Simulation summary

Calculations on L21 Ru₂HfSn with r2SCAN yield a plasma frequency of 0.70 eV, a rms Fermi velocity of 3.12 ×10⁵ m/s and a resistivity times mean free path of 404 ×10⁻¹⁶ Ω m².
With r2SCAN, we obtain for CeCuS₂ in P2₁/c a mean Bader basin volume (Ce) of 19.6 Å³, a mean Bader basin volume (Cu) of 13.0 Å³ and a mean Bader basin volume (S) of 24.1 Å³.
Calculations on Nd₄FeOS₆ in P6₃mc with r2SCAN and HSE06 yield a static permittivity of 20.
Calculations on W₃O₈ in Pbam with r2SCAN yield a calculated band gap of 0.0 eV.
With DD-RSH-CAM, we obtain for an O-on-F antisite defect (OF) in rhombohedral lanthanum oxyfluoride in R-3m (remark: further charges may be stable) a transition level above valence band (0/-1) of 2.26 eV and a transition level below conduction band (0/-1) of 5.28 eV.
Calculations on BeCdO₂ in I-42d (at a pressure of 6 GPa) with r2SCAN yield a lowest optical phonon at the zone centre (negative if imaginary) of 125.3 cm⁻¹, a mean electronic relative permittivity of 4.223, a long-wavelength refractive index (mean over directions) of 2.055 and a birefringence (extraordinary less ordinary index) of -0.012.
With rev-vdW-DF2, we obtain for AlSeCl in Pmmn (at a pressure of 2 GPa) a volume of 21 Å³/atom.
With PBE0, we obtain for Mg on Si's site next to interstitial Na in alpha-quartz SiO2 in P3221 a binding energy (positive if they attract) (Mg_Si(-1) + Na_i(+1) → Mg_Si–Na_i(0)) of 1.59 eV and a binding energy (positive if they attract) (Mg_Si(-2) + Na_i(+1) → Mg_Si–Na_i(-1)) of 2.41 eV.
With r2SCAN, we obtain for La₂Rh₂Ga in C2/c a field gradient Vzz (La) of 10.5 ×10²¹ V/m², a field gradient's asymmetry (La) of 0.92, a quadrupole coupling size (La) of 52.4 MHz, a highest NQR line (La) of 10.2 MHz, a field gradient Vzz (Rh) of 14.8 ×10²¹ V/m² and a field gradient's asymmetry (Rh) of 0.52.
Calculations on MnB₂S₄O₁₆ in P2₁/c with r2SCAN+U yield a mean Bader charge (Mn) of 1.70 e, a mean Bader charge (B) of 2.46 e, a mean Bader charge (S) of 4.09 e and a mean Bader charge (O) of -1.44 e.
Calculations on HfTi₂ in P6/mmm with PET-OMat-S (machine-learned potential) (remark: without LO-TO splitting) yield a top optical phonon of 181 cm-1.
Calculations on SrCuN in P4₂/mmc with PBEsol yield an energy of formation of -0.5 eV/atom.